- orthorhombic tin zinc oxide (Sn2ZnO3) (#71): DFT-PBE conventional cell volume (12 atoms) 193.0 Å³, volume per atom 16.09 Å³
- orthorhombic FrCuCmS3 (#63): r²SCAN+rVV10 conventional cell volume 647.8 Å³, number of atoms in the cell 24, volume per atom 26.99 Å³
- orthorhombic cesium potassium mercury sulfide (CsKHgS2) (#67): r²SCAN+rVV10 conventional cell volume 669.2 Å³, number of formula units Z 4
- hexagonal Hf-Mg compound HfMg (#187): WC conventional cell volume 42.59 Å³, number of formula units Z 1